Simulation summary

Crystal  Symmetry  Functional  Energy offset ΔE to the next same-spin valence band [eV]
Ba2EuRuO6  C2/m  DFT (r2SCAN)  0.12
VLa2BaO5  Immm  r2SCAN+U  0.17